DFT results

We ran HSE06 on LaCrGeO5 [Pbam] and found that its theoretical band gap is 4.24 eV.
When RuNb3 [Cmcm, No. 63] (+1% equibiaxial strain in (001)) is calculated with r2SCAN+rVV10, the theoretical band gap is 0.00 eV.
When BaGeSb [P-6m2, No. 187] is calculated with PBEsol, the theoretical band gap is 0.00 eV.
We ran r2SCAN on Ir3Co2Fe3 [P4/mmm, No. 123] and found that its theoretical band gap is 0.00 eV.